DFT results

HSE06 run on SrCaMgSi₂O₇ (space group #4) finished: computed least direct gap = 6.67 eV, computed band gap with spin-orbit coupling = 6.31 eV
r2SCAN+U+rVV10 run on Cs₃Tl₃VBr₈ (space group #166) finished: electron density of states mass = 0.57 m_e, effective density of conduction states at 300 K = 1.1e+19 per cm³, distance to the next conduction band of its spin = 0.17 eV, hole mass = 21 m_e, hole density of states mass = 18 m_e, effective density of valence states at 300 K = 1.9e+21 per cm³
r2SCAN run on TaNi₅Zn₄ (space group #123) finished: states at Fermi level with spin-orbit coupling = 0.43 per eV per atom, cohesive energy with spin-orbit coupling = 3.86 eV/atom
HSE06 run on Fe₃Au₅ (space group #10) (remark: not the ground state) finished: net moment = 0.00 μB/atom
HSE06+SOC run on spinel CdAl₂S₄, conduction electrons finished: Seebeck coefficient at 300 K (doping 1e+18 per cm³) = -469 μV/K, Seebeck coefficient at 300 K (doping 1e+19 per cm³) = -278 μV/K, Seebeck coefficient at 300 K (doping 1e+20 per cm³) = -117 μV/K, Seebeck coefficient at 300 K (doping 1e+21 per cm³) = -34 μV/K
r2SCAN+rVV10 run on C₁₂H₁₀Na₂O₆P₂ (space group #15) finished: hole mass (at 24° from the normal to the bc plane) = 13 m_e, hole mass (along b) = 15 m_e, hole mass (at 24° from c) = 27 m_e
r2SCAN run on Mo₂IrB₂ (space group #71) finished: quadrupole coupling size (B) = 0.426 MHz, highest NQR line (B) = 0.225 MHz
r2SCAN run on cubic Laves phase LuCo2 (space group Fd-3m) finished: nearest neighbours (Co–Co) = 2.49 Å, nearest neighbours (Lu–Co) = 2.92 Å
r2SCAN run on LaPd₄Al₈ (space group #139) finished: bulk modulus = 127 GPa
r2SCAN run on ZnS (space group #156) finished: electron density of states mass = 0.20 m_e, effective density of conduction states at 300 K = 2.3e+18 per cm³, distance to the next conduction band = 0.01 eV, hole mass = 1.4 m_e, hole density of states mass = 1.9 m_e, effective density of valence states at 300 K = 6.7e+19 per cm³; vs lab value: ZnS (phase not stated): hole mass = 0.59 m_e
r2SCAN+rVV10 with HSE06 band edges run on hexagonal MoSe₂(0001) on top of cubic ZnGa₂O₄(111) finished: valence offset (film less substrate) = 0.27 eV, conduction offset (film less substrate) = -2.75 eV
r2SCAN+SOC run on K₂SrCdSb₂ (space group #26) (remark: The undoped crystal's own electrons and holes change the coefficient by 10 μV/K or more up to 10¹⁸ per cm³ at 600 K and up to 10¹⁹ at 900 K, and the second set's often at heavier doping and lower temperature too. Those values hang on the gap, and on giving electrons and holes the same relaxation time. r2SCAN usually makes a gap too narrow. HSE06 gives these bands a gap of 0.73 eV) finished: undoped Seebeck coefficient with scattering by density of states (300 K) = -924 μV/K, undoped Seebeck coefficient with scattering by density of states (600 K) = -490 μV/K, undoped Seebeck coefficient with scattering by density of states (900 K) = -334 μV/K
r2SCAN run on Mg₂ZnTe₃ (space group #9) finished: lattice thermal conductivity in its best direction at 300 K by the Boltzmann equation in r2SCAN = 11.41 W/(m K)
r2SCAN+rVV10 shifted to the HSE06 gap run on C₉H₆IN (space group #14) finished: refractive index at 589 nm (along b) = 1.83, refractive index at 589 nm (at 10° from a) = 2.10, refractive index at 589 nm (at 20° from c) = 2.24
MACE-MPA-0 (machine-learned potential) run on ordered PtGe₀.₅Si₀.₅ (space group #26) finished: energy of formation = -0.57 eV/atom
r2SCAN+rVV10 run on Rb4PaU3S8 (space group R-3m) finished: cohesive energy = 5.05 eV/atom, density = 5.77 g/cm³, formation energy with spin-orbit coupling = -1.731 eV/atom
r2SCAN run on BiGaZrO₅ (space group #15) finished: energy above hull = 95 meV/atom, cohesive energy = 5.50 eV/atom, density = 6.82 g/cm³, formation energy with spin-orbit coupling = -2.308 eV/atom
r2SCAN run on ordered YGa₁.₅Al₀.₅ (space group #8) finished: electrons per atom (filled shells, Y 4d) = 2.2, band centre from the Fermi level (filled shells, Y 4d) = -2.02 eV, electrons per atom (filled shells, Ga 4s) = 1.0, band centre from the Fermi level (filled shells, Ga 4s) = -6.79 eV, electrons per atom (filled shells, Ga 4p) = 2.2, band centre from the Fermi level (filled shells, Ga 4p) = -2.95 eV
r2SCAN+rVV10 run on Tl₃PaPu₂Se₆ (space group #12) finished: resistivity times mean free path along worst axis = 495 ×10⁻¹⁶ Ω m², spin polarisation of current = 100 %
r2SCAN+U run on LiVO(PO₄) (space group #2) finished: elastic constant (C24) = -8.7 GPa, elastic constant (C25) = 3.7 GPa, elastic constant (C26) = -16.1 GPa, elastic constant (C34) = -10.2 GPa, elastic constant (C35) = -6.7 GPa, elastic constant (C36) = 0.2 GPa
r2SCAN run on Ca₄Cu₃Ag (space group #25) finished: interband ε2 (0.5 eV) = 40, interband ε2 (0.75 eV) = 41, interband ε2 (1 eV) = 27, interband ε2 (1.25 eV) = 15, interband ε2 (1.5 eV) = 13, interband ε2 (2 eV) = 12
PBEsol+DMFT run on MgMn2Zn3S2Se4 (space group Cm), on the lattice of MgZn3Cd2S2Se4 finished: largest lasting moment of a d shell in the paramagnet = 4.826 μB, largest instantaneous moment of a d shell = 4.844 μB
r2SCAN run on ScMn2SiC (space group Cmcm) finished: quadrupole coupling size (Mn) = 22.1 MHz, highest NQR line (Mn) = 5.93 MHz, field gradient Vzz (Si) = 3.29 ×10²¹ V/m², field gradient's asymmetry (Si) = 0.41, field gradient Vzz (C) = -3.21 ×10²¹ V/m², field gradient's asymmetry (C) = 0.41
HSE06 run on Zr₂VMn (space group #166) finished: density of states within about 0.4 eV of the Fermi level = 0.618 states/eV per atom, spin polarisation near the Fermi level = -17.97 %, largest spin moment on one atom = 4.482 μB
r2SCAN run on CuTiTe₂ (space group #11) finished: electrons per atom (filled shells, Cu 3d) = 9.8, band centre from the Fermi level (filled shells, Cu 3d) = -3.00 eV, electrons per atom (filled shells, Ti 3d) = 2.8, band centre from the Fermi level (filled shells, Ti 3d) = -1.93 eV, electrons per atom (filled shells, Te 5s) = 1.8, band centre from the Fermi level (filled shells, Te 5s) = -11.76 eV
r2SCAN+rVV10 run on In₃SeF₇ (space group #156) finished: exfoliation energy = 5.8 meV/Å², exfoliation energy = 21 meV/atom, exfoliation energy from a better stacking = 10.3 meV/Å², layer step in vacuum level = 0.19 eV, layer thickness between outermost nuclei = 2.88 Å
optB88-vdW run on KB₂BiO₆ (space group #148) finished: mean electron mass = 1.17 m_e
r2SCAN run on Sr2Au2AsP (space group P-6m2) finished: shear modulus = 38.7 GPa, Young's modulus = 97.2 GPa, Poisson ratio = 0.26, density = 7.79 g/cm³, hydrostatic bulk modulus = 62.8 GPa, universal anisotropy index = 0.40
r2SCAN run on HfZrSbP (space group #186) finished: electrons per atom (filled shells, Hf 5d) = 3.2, band centre from the Fermi level (filled shells, Hf 5d) = -3.07 eV, electrons per atom (filled shells, Zr 4d) = 3.2, band centre from the Fermi level (filled shells, Zr 4d) = -2.77 eV, electrons per atom (filled shells, Sb 5s) = 1.5, band centre from the Fermi level (filled shells, Sb 5s) = -9.81 eV
HSE06 run on NaLi₂InBr₆ (space group #146) finished: computed band gap = 3.86 eV
r2SCAN+rVV10 run on PdRuCl6 (space group C2/m) finished: net moment = 0.00 μB/atom
r2SCAN+U run on MnP4O12 (space group P21) finished: shear modulus = 28.0 GPa, Young's modulus = 65.6 GPa, Poisson ratio = 0.17, density = 2.61 g/cm³, hydrostatic bulk modulus = 26.2 GPa, universal anisotropy index = 1.7